DFT results

According to r2SCAN, YRhGe<sub>2</sub> (Cmcm, #63) has a unit cell volume of 306.1 Å³, a number of atoms in the cell of 16 and a volume per atom of 19.13 Å³. According to r2SCAN, Zr<sub>3</sub>C<sub>2</sub> (P-3m1, #164) has a unit cell volume (5 atoms) of 78.75 Å³. According to PET-MAD-S 1.6 (machine-learned potential), Al<sub>5</sub>InN<sub>6</sub> (C2/m, #12) has a unit cell volume of 216.2 Å³, a number of atoms in the cell of 24 and a volume per atom of 9.010 Å³. At the HSE06+D3 level, HP3-silicon disulfide shows a unit cell volume of 249.6 Å³ and a number of formula units Z of 4. According to r2SCAN+D3(BJ)-ATM+SOC, Sr<sub>2</sub>PdAl (R3m, #160) has a unit cell volume (hexagonal axes) of 407.7 Å³, a number of atoms in the cell of 12 and a volume per atom of 33.97 Å³. According to r2SCAN, diyttrium carbide (Y<sub>2</sub>C) (R-3m, #166) has a unit cell volume (hexagonal axes, Z = 3) of 208.4 Å³. According to revPBE+D3(BJ), wurtzite H<sub>4</sub>NF has a unit cell volume of 122.6 Å³ and a number of atoms in the cell of 12. According to SCAN+rVV10, Mg6Se4TeS (Cm) has a unit cell volume (Z = 2) of 632.9 Å³ and a volume per atom of 26.37 Å³. At the WC level, TaCoSi (Pnma, #62) shows a unit cell volume (12 atoms) of 156.1 Å³. According to r2SCAN+rVV10, Ni<sub>2</sub>PdS<sub>4</sub> (Imma, #74) has a unit cell volume (Z = 4) of 443.0 Å³ and a volume per atom of 15.82 Å³. According to r2SCAN+rVV10, Tl<sub>3</sub>Sc<sub>2</sub>VSe<sub>6</sub> (C2/m, #12) has a unit cell volume of 595.9 Å³ and a number of formula units Z of 2. At the r2SCAN+D3(BJ) level, Ac<sub>3</sub>H<sub>3</sub>I<sub>2</sub>ClBr<sub>3</sub> (Cm, #8) shows a unit cell volume (Z = 2) of 715.3 Å³. According to vdW-DF-cx, Cu<sub>3</sub>AsTe<sub>4</sub> (I-42m, #121) has a unit cell volume (16 atoms) of 420.2 Å³. According to r2SCAN, Mg<sub>3</sub>Au<sub>2</sub>Ga (P-3m1, #164) has a unit cell volume (Z = 1) of 106.5 Å³. At the r2SCAN level, Be2(PO4)F (P1) shows a unit cell volume of 76.72 Å³ and a number of formula units Z of 1. According to optB88-vdW, 3R-MoSSe (R3m, #160) has a unit cell volume (hexagonal axes, Z = 3) of 178.8 Å³ and a volume per atom of 19.87 Å³.